First-principles data

The (101) surface of CaIrSi3 (I4mm) (ending in Si over Si and Ir) was studied in r2SCAN, where its work function Φ equals 4.7 eV.
The (10-10) surface of ZrTiMn4 (P-3m1) (12.4 Å film) was studied in PBEsol, where its work function Φ equals 3.7 eV.
Within r2SCAN, Co$_{4}$Ni(101) (I4/m) (top layer Co, then Co and Ni) is found to have a work function Φ of 4.2 eV.
Within r2SCAN, a (101)-oriented surface of cuprostibite (Cu$_{2}$Sb) (top layer Sb, then Cu) is found to have a work function Φ of 4.8 eV.